Computed values

Task: estimate the r2SCAN+rVV10 result for TlCsPo2 (No. 140).
Answer: Po 6p PDOS per atom integrated over occupied states 4.5 and occupied Po 6p band centre relative to the VBM -1.29 eV

Experiment gives CaO (Fm-3m) a cohesive energy of 5.505 eV per atom.
Q: What does diffusion Monte Carlo on cohesion (with LDA's fixed nodes) give for rock-salt CaO?
A: The cohesive energy E_coh from diffusion quantum Monte Carlo is 5.52 eV per atom.

Task: estimate the r²SCAN result for FeZn (Pmma).
Answer: unscreened plasma frequency 3.80 eV, r.m.s. Fermi speed 4.19 ×10⁵ m/s, ρ·λ 15.3 ×10⁻¹⁶ Ω m², ħω_p,min 3.24 eV, plasma frequency along the direction where it is highest 4.65 eV and ρ0λ along the best axis 10.9 ×10⁻¹⁶ Ω m²

Task: estimate the r²SCAN result for Sc9HfIn2 (P4/mmm).
Answer: number of interstitial electrons per formula unit 0.28

Task: estimate the r2SCAN+U result for CaMo2O9P2 (No. 62).
Answer: single-crystal elastic constant C11 230 GPa, single-crystal elastic constant C12 81.4 GPa, single-crystal elastic constant C13 55.4 GPa, single-crystal elastic constant C22 293 GPa, single-crystal elastic constant C23 37.3 GPa and single-crystal elastic constant C33 107 GPa

Q: What does r²SCAN give for ZrMo3B2C2 (Amm2)?
A: The ⟨q_Bader⟩(Zr) is 1.90 e, the ⟨q_Bader⟩(Mo) is 1.02 e, the ⟨q_Bader⟩(B) is -0.79 e and the ⟨q_Bader⟩(C) is -1.69 e.

Q: What does r2SCAN+rVV10 give for Cs2HgTeBr6 (Fm-3m)?
A: The perceptual lightness L* is 63, the CIELAB red-green coordinate a* is 39, the CIELAB yellow-blue coordinate b* is 18 and the CIELAB chroma C* is 43.

Q: What does r2SCAN+U and HSE06 give for Co3V2O8 (Cmc21)?
A: The single-crystal elastic constant C44 is 56.3 GPa, the single-crystal elastic constant C55 is 66.4 GPa and the single-crystal elastic constant C66 is 57.1 GPa.

Task: estimate the r²SCAN result for Cu5GaSe6 (Fmm2).
Answer: ρ × λ (worst axis) 25.9 ×10⁻¹⁶ Ω m²

Task: estimate the r2SCAN+rVV10 result for C10H11NO2 (No. 2).
Answer: B0 15 GPa

In the lab, Bi2O3 (monoclinic, P21/c) shows a refractive index of 2.45 (at 589 nm, only one index listed).
Q: What does r2SCAN shifted to the HSE06 gap give for Bi2O3 (Pbcn)?
A: The n(0) is 2.30, the optical dielectric constant is 5.30, the n at 589 nm is 2.41, the optical birefringence (λ → ∞) is 0.128, the refractive-index anisotropy at 589 nm is 0.157 and the Abbe number Vd is 16.

Task: estimate the GGA-PBEsol result for HfSnS4 (P-4m2).
Answer: orientationally averaged effective hole mass (harmonic average) 0.639 m_0